Formula & Space group & Theory & Result \\
\hline
SrCd2O3 & No. 71 & DFT-r2SCAN & volume of the unit cell 179.2 Å³; number of atoms in the cell 12; volume per atom 14.93 Å³ \\
Rb2SrSnO4 & No. 82 & DFT-r2SCAN & cell volume 345.9 Å³; number of atoms in the cell 16 \\
AgInS2 & No. 156 & DFT-r2SCAN & conventional cell volume (Z = 1) 86.72 Å³; volume per atom 21.68 Å³ \\
ZnSiO3 & C2/m & DFT-PBE & conventional cell volume (20 atoms) 213.2 Å³ \\